DFT results

With r2SCAN shifted to the HSE06 gap, we obtain for Na₃Sr₂TaO₆ (space group No. 12) a refractive index at 589 nm (nearly perpendicular to the ab plane) of 1.81, a refractive index at 589 nm (at 6° from a) of 1.86 and a refractive index at 589 nm (along b) of 1.86.